1. groatite (NaCaMn2H2P3O12): r²SCAN+U phonon cut-off frequency ν_max 2730 cm-1, zone-center wavenumber νLO of the highest longitudinal mode 2730 cm-1, phonon band centre 559 cm-1, Debye temperature from the mean phonon frequency 1073 K, widest phononic band gap 1125 cm-1, energy of zero-point lattice vibrations 104.0 meV/atom